Calculations on Zn12Sb5As3O24 (space group P1) with optB86b-vdW yield a mean electron effective mass of 1.89 electron masses.
Calculations on Na4P2O7 (space group P212121) with r2SCAN yield an electrons per atom (filled shells, P 3p) of 1.1, a band centre from the valence band top (filled shells, P 3p) of -4.63 eV, an electrons per atom (filled shells, O 2p) of 5.1 and a band centre from the valence band top (filled shells, O 2p) of -2.33 eV.
Calculations on Ti4HgGaN2 (space group P-6m2) with r2SCAN yield a plasma frequency of 2.42 eV, a rms Fermi velocity of 2.48 ×10⁵ m/s, a resistivity times mean free path of 25.2 ×10⁻¹⁶ Ω m², a lowest plasma frequency of 1.60 eV, a highest plasma frequency of 2.74 eV and a resistivity times mean free path along best axis of 20.3 ×10⁻¹⁶ Ω m².
With r2SCAN, we obtain for SrCaGa2Si2 (space group P6_3/mmc) a resistivity times mean free path along worst axis of 24.6 ×10⁻¹⁶ Ω m².
Calculations on non-crystalline Zr0.92La0.08OxNy (N/(N+O) = 0.12) with r2SCAN+rVV10 (remark: a learned potential made the glass; this method failed its lab check; its conductivities tend to be low) yield a Allen-Feldman thermal conductivity (100 K) of 0.483 W/(m K), a Allen-Feldman thermal conductivity (150 K) of 0.687 W/(m K), a Allen-Feldman thermal conductivity (200 K) of 0.831 W/(m K), a Allen-Feldman thermal conductivity (250 K) of 0.930 W/(m K), a Allen-Feldman thermal conductivity (400 K) of 1.08 W/(m K) and a Allen-Feldman thermal conductivity (500 K) of 1.13 W/(m K).
Calculations on Ni5Pt7 (space group Pmmm) with r2SCAN yield a volume of 13.7 Å³ per atom.
With r2SCAN with spin-orbit coupling, by independent particles and with the shift to HSE06's gap, where absorption reaches 1 per μm, we obtain for wurtzite BeTe (space group P63mc) (gap: HSE06, wavelength: 498, thickness: 500) (remark: by direct transitions alone, 1.24 eV above the indirect gap) a photon energy at which absorption reaches 1 per μm with spin-orbit coupling of 3.83 eV.
With r2SCAN, we obtain for Bi3Zn2Ta3O14 (space group R-3m) an electron mass (in the ab plane) of 0.74 m_e and an electron mass (along c) of 0.33 m_e.
Calculations on Cs2Fe2Br7 (space group Cm) with r2SCAN+U+rVV10 yield a mean Bader basin volume (Cs) of 38.7 Å³, a mean Bader basin volume (Fe) of 14.2 Å³ and a mean Bader basin volume (Br) of 41.2 Å³.
Calculations on ScGa3N4 (space group Cm) with r2SCAN yield a volume of 12.1 Å³ per atom.
Calculations on Ca2In3GaTe8 (space group Pm) ((010)-plane biaxial strain: +3.6%, cell clamped out of plane) with HSE06 (remark: without LO-TO splitting) yield a highest zone-center phonon frequency of 208 cm⁻¹.
With HSE06, we obtain for BiCd2SbO6 (space group R3) a calculated least direct gap of 3.61 eV, a calculated band gap with spin-orbit coupling of 3.04 eV and a calculated least direct gap with spin-orbit coupling of 3.41 eV.